Simulation summary

Within r²SCAN, cubic AlP (+1% (001) biaxial strain) is found to have an atomic volume of 21 Å^3/atom.

Within rev-vdW-DF2, HfBeC (P63/mmc) is found to have a formation enthalpy of -0.6 eV/atom.

Within GGA-PBE, UCu₂Sn (P6₃/mmc) is found to have a magnetic moment of 0.0 μ_B/atom.

Zr₇O₉F₁₀ (Pbam) was studied in r²SCAN, where its high-frequency dielectric constant ε∞ equals 3.50.

Cu2PdGe (Pmmn) was studied in r²SCAN, where its atomic volume equals 13 Å^3/atom.

Within PBE+D3(BJ), an atomically thin sheet of HfSeTe (P3m1) (1 monolayer) is found to have a cleavage energy of 0.5 J/m2.

Within HSE, Rb₃Cu₃Sb₂ (R3̄m) (spin polarization neglected) is found to have an atomic volume of 32 Å^3/atom.

TaTiC₂ (P4̄m2) was studied in GGA-PBEsol, where its ab-plane ρ × λ equals 12.72 10⁻¹⁶ Ω m² and its product of resistivity and electron mean free path along the c direction equals 12.78 10⁻¹⁶ Ω m².

Within r²SCAN, Np₃Ir₂Ga₉ (Imm2) is found to have a formation enthalpy of -0.6 eV/atom.

An atomically thin sheet of WSeTe (2L, θ = 0°, Te-over-hollow registry) was studied in PET-OMat-S+D3(BJ) (machine-learned potential), where its binding energy per unit area between the two layers equals 0.568 J/m2.

Within r²SCAN, Sc₃PbN (Pm3̄m) is found to have an atomic volume of 18 Å^3/atom.

RbLiHfTe₃ (P2₁/m) was studied in r²SCAN+rVV10, where its theoretical density equals 5.66 g/cm3 and its cohesive energy equals 3.92 eV/atom.

elpasolite Rb₂NaYF₆ (Fm3̄m) was studied in HSE, where its theoretical energy band gap equals 8.8 eV.

zinc-blende SiGe was studied in GGA-PBEsol, where its highest Γ-point phonon frequency of the simulation cell equals 407.2 cm⁻¹ and its ΔE_mix vs. Fd3̄m Ge and Fd3̄m Si equals 13.96 meV atom⁻¹.

Within GGA-PBEsol, YAlN₂ (P3m1) (+1.5% (0001) biaxial strain) is found to have a strain perpendicular to the (0001) plane of -1.752 %.

zinc-blende CdS (F-43m) (at 4 GPa) was studied in DFT-LDA, where its mh* (harmonic average over directions) equals 0.257 mₑ. Experimentally, CdS (phase not stated) at ambient pressure has a hole mass of 0.8 m_e (weighted average).

An atomically thin sheet of V₂MoO₈ (uniaxially strained by +0.5% along a shortest lattice vector) was studied in r²SCAN, where its in-plane lateral strain equals -0.372 %.

Cs₂CrSnCl₆ (I4/mmm) was studied in r²SCAN+rVV10, where its atomic volume equals 29 Å^3/atom.

BiMnO₃ (R3̄) was studied in r²SCAN+U, where its largest local moment equals 4.07 Bohr magnetons and its magnetization equals 0.75 T. In experiments on BiMnO3 (monoclinic perovskite, C2), the ordered moment is 3.2 μB (for Mn, 20 K, neutron powder diffraction). In experiments on BiMnO3 (phase not stated), the saturation moment per atom is 0.72 μB (polycrystal, bulk).

Ti3Pt (Pm-3n) was studied in PET-OMAD-S (machine-learned potential), where its shear modulus (VRH average) equals 74.34 GPa, its polycrystalline Young's modulus (Hill) equals 191.6 GPa, its C11 equals 247.3 GPa, its C12 equals 103.1 GPa, its C44 equals 75.87 GPa and its νH equals 0.289.

Li₂IrH₇ (P4̄2m) was studied in r²SCAN+D4, where its theoretical density equals 4.33 g/cm3 and its decomposition energy ΔEd (compound minus competing phases) equals 25 meV atom⁻¹.

NaNiH₃ (Pm3̄m) was studied in r²SCAN, where its highest Γ-point phonon frequency without LO–TO splitting equals 1376 cm⁻¹, its lowest optical phonon frequency equals 224 cm⁻¹ and its frequency of H vibrating in phase with its periodic images equals 1080 cm⁻¹.

Within GW (G0W0 from PBE), GaAs is found to have a theoretical minimum direct band gap of 1.219 eV. In experiments on GaAs (F-43m), the band gap is 1.43 eV (sphalerite, at Γ).

MnIr₂B₃ (P6̄2m) was studied in r²SCAN, where its largest local moment equals 0.96 Bohr magnetons, its magnetization equals 0.18 T, its magnitude of the spin polarisation P at the Fermi energy equals 4 % and its ferromagnetic stabilization energy relative to the lowest competing magnetic order equals 7 meV per magnetic atom.